Simulation summary

AM05 gives sc arsenic a unit cell volume of 19.44 Å³ and a number of atoms in the cell of 1. r²SCAN gives Y3Ag3Ga8 in Immm a unit cell volume of 525.8 Å³ and a number of formula units Z of 2. GGA-PBEsol gives Nb2IrZn in P4/mmm a unit cell volume of 62.51 Å³ and a number of atoms in the cell of 4. SevenNet-l3i5 (machine-learned potential) predicts that Ca3NiN2O in P4/mmm (remark: not the ground state) has a unit cell volume of 106.6 Å³ and a number of formula units Z of 1. r²SCAN gives Y2TiN3 in Cmmm a unit cell volume of 312.1 Å³, a number of atoms in the cell of 24 and a volume per atom of 13.00 Å³. PET-MAD-S 1.6 (machine-learned potential) gives Ba4SrCa3Te8 in R-3m a unit cell volume (hexagonal axes, 48 atoms) of 1847 Å³. MACE-MPA-0 (machine-learned potential) gives ZrHf2TiS8 in C222 a unit cell volume of 546.0 Å³ and a number of atoms in the cell of 24. WC gives In2Ga3AlAs6 in P-4m2 a unit cell volume of 299.9 Å³, a number of formula units Z of 1 and a volume per atom of 24.99 Å³.